DFT results

With bond-order (force field), we obtain for zinc-blende ZnTe a unit cell volume (8 atoms) of 219.1 Å³. Calculations on Co2CSe (space group Pmn2_1) with GGA-PBE yield a volume of the conventional unit cell of 96.28 Å³ and a number of atoms in the cell of 8. With GFN1-xTB (tight binding), we obtain for Cu2ZnCl4 (space group I-42m) a unit cell volume of 329.5 Å³ and a number of formula units Z of 2. With r²SCAN, we obtain for V2TiTa2C5 (space group R3m) a unit cell volume (hexagonal axes) of 303.4 Å³ and a number of atoms in the cell of 30. With r2SCAN+rVV10, we obtain for Li2CuGe (space group F-43m) a conventional cell volume of 204.3 Å³, a number of atoms in the cell of 16 and a volume per atom of 12.77 Å³. Calculations on TaNbSe8 (space group P422) with GGA-PBEsol yield a volume of the conventional unit cell of 221.0 Å³ and a number of formula units Z of 1. With r²SCAN, we obtain for LuCuIn (space group P-62m) a volume of the unit cell of 178.3 Å³ and a number of formula units Z of 3. Calculations on Sr5Ge2N6 (space group C2/c) with HSE yield a volume of the unit cell of 904.3 Å³, a number of atoms in the cell of 52 and a volume per atom of 17.39 Å³.